Computed values

r2SCAN+U gives K7Co8O16 (space group P4mm) a cell volume V of 456.3 Å³ and a number of formula units Z of 1.

DFT (PBE) predicts that U₅Ru₆Ge₆ (space group Im3̄m, cubic) has a cell volume V (Z = 2) of 620.5 Å³.

PET-OMat-S (machine-learned potential) predicts that CoPtPdMn (space group Pmmm) (remark: not the ground state) has a cell volume V of 55.37 Å³ and a number of formula units Z of 1.

DFT (r2SCAN) gives SrTeO₃ (space group P2₁/c, monoclinic) a cell volume V (Z = 4) of 343.6 Å³.